First-principles data

[DFT (PBEsol)] LaPd4Au in Cmmm: cell volume (12 atoms) = 221.0 Å³, volume per atom = 18.42 Å³
[DFT (LDA)] SnGeO4 in F-43m: volume of the unit cell = 577.6 Å³, number of atoms in the cell = 24
[DFT (r2SCAN)] Ni4CoY in Cmmm: cell volume = 161.2 Å³, number of formula units Z = 2, volume per atom = 13.43 Å³
[BLYP] Nb3Au in Pm-3n: unit cell volume (Z = 2) = 150.0 Å³
[DFT (r2SCAN)] WMg3O6 in R3: volume of the unit cell (hexagonal axes) = 315.0 Å³, number of formula units Z = 3
[DFT (r2SCAN)] Mn2Pd5Au5 in C2/m: unit cell volume (Z = 2) = 382.6 Å³
[DFT (PBEsol)] rutile SnO2 in P42/mnm: unit cell volume = 73.28 Å³, number of formula units Z = 2, volume per atom = 12.21 Å³
[DFT (PBE)] CsCl-type CaHg in Pm-3m: volume of the conventional unit cell = 54.86 Å³, number of atoms in the cell = 2, volume per atom = 27.43 Å³
[DFT (r2SCAN)] Rb2Ca(CO3)2 in R-3m: unit cell volume (hexagonal axes) = 483.4 Å³, number of atoms in the cell = 33
[r²SCAN+rVV10] La4PtTeSe2 in P2/m: unit cell volume = 237.2 Å³, number of formula units Z = 1
[r²SCAN+rVV10] W4In3N6 in P-6m2: unit-cell volume = 165.2 Å³, number of atoms in the cell = 13
[r²SCAN+U+rVV10] MnKF4 in P-1: cell volume V = 80.22 Å³, number of formula units Z = 1
[DFT (r2SCAN)] FeCaAs2 in P-1: cell volume V = 321.9 Å³, number of atoms in the cell = 16
[SevenNet-0 (machine-learned potential)] CaSrTi2O6 in Pmm2: unit-cell volume (10 atoms) = 122.6 Å³
[revPBE+D3(BJ)] AgRbO in P4/nmm: cell volume = 155.7 Å³, number of formula units Z = 2
[PET-OMAD-S (machine-learned potential)] bcc Ca: volume of the unit cell (2 atoms) = 80.10 Å³